r2SCAN+rVV10 shifted to the HSE06 gap gives NpP$_2$S$_6$ (P4$_2$/m) a calculated absorption onset relative to the band gap of 0.16 eV, a direct-transition absorption onset at α = 10 × 10⁴ cm⁻¹ of 2.53 eV, an optical absorption coefficient for vertical transitions at a wavelength of 589 nm of 2.0 per μm and a limiting efficiency of a 0.5-micrometre-thick solar cell based on the direct absorption spectrum of 22.5 %.
r2SCAN+rVV10 shifted to the HSE06 gap gives K2Li2ThTe4 (C2/m) a calculated absorption onset relative to the band gap of 0.16 eV, a direct-transition absorption onset at α = 10 × 10⁴ cm⁻¹ of 2.97 eV, an optical absorption coefficient for vertical transitions at a wavelength of 589 nm of 0.35 per μm and a limiting efficiency of a 0.5-micrometre-thick solar cell based on the direct absorption spectrum of 18.1 %.